Sr₂Pb₂DyCu₃O₈ in P4/mmm; r²SCAN+U; largest spin moment within a sphere without 4f moments 0.59 μB
Zn2SnSiAs4 in I-4, Sn on Zn's site, site 2a at 0 0 0; r²SCAN with HSE06 band edges; transition level above valence band (+2/+1) 1.13 eV; transition level below conduction band (+2/+1) 0.24 eV; transition level above valence band (+1/0) 1.24 eV; transition level below conduction band (+1/0) 0.12 eV
Pt₂Ni₃Pb₄ intermetallic in P3m1; AM05; density of states within about 0.2 eV of the Fermi level 0.548 states/eV per atom
sodium cerium manganese sulfide Na₄Ce₃MnS₈ in R3̄m; r²SCAN; states at the Fermi level 0.85 per eV per atom
bismuth iridium oxide Bi₃IrO₇ in P1̄; r²SCAN; nearest neighbours (Ir–O) 1.93 Å; nearest neighbours (Bi–O) 2.11 Å
C₉H₅F₃Hg in P2₁2₁2₁; r²SCAN+rVV10; mean Bader charge (Hg) 0.66 e; mean Bader charge (F) -0.67 e
VCrPd₆ intermetallic in P4/mmm; r²SCAN; net moment 0.00 μB per atom
Y₂Ni₁₅Ir₂ intermetallic in R3̄m; r²SCAN + SOC; magnetic anisotropy constant -3.75 MJ/m³; magnetic anisotropy energy -0.33 meV per magnetic atom; spin magnetisation 0.46 T
Zr2Se2S in C2/m; HSE; calculated band gap 0.00 eV
Sr₃Ni₂Sn₄ intermetallic in C2/m; r²SCAN; states at Fermi level with spin-orbit coupling 0.55 per eV per atom
Cu7Ag in C2/m; r²SCAN; shear modulus 44.9 GPa; Young's modulus 123 GPa; Poisson ratio 0.37; density 9.39 g/cm³; hydrostatic bulk modulus 151 GPa; universal anisotropy index 2.8
Ta7Mo in I4/mmm, (100) surface, 9.2 Å film; GGA-PBEsol (remark: doubtful); density of states within about 0.2 eV of the Fermi level 1.105 states/eV per atom